| compound | space group | method | result |
|---|---|---|---|
| MoS2Se2Sn | P-6m2 | rev-vdW-DF2 | volume of the unit cell (Z = 1) 128.1 Å³; volume per atom 21.35 Å³ |
| Al24Ge5O48Tc | P2/m | PBE0 | volume of the unit cell (Z = 1) 775.3 Å³ |
| NbPdSi (niobium palladium silicide) | Pnma | PET-MAD-S 1.6 (machine-learned potential) | volume of the unit cell (Z = 4) 180.9 Å³ |
| Sr2PdAlO6 | R-3m | DFT-r2SCAN | volume of the unit cell (hexagonal axes) 727.8 Å³; number of formula units Z 6 |